La₂O₂Y in I4/mmm; HSE06 hybrid DFT (remark: doubtful: the k-mesh, or the interpolation on it, may be too coarse); D(E) averaged from about 0.2 eV below to about 0.2 eV above EF 0.655 states/eV per atom
CdGaPTe in R3m; r2SCAN meta-GGA; D(E) averaged from about 0.2 eV below to about 0.2 eV above EF 0.042 states/eV per atom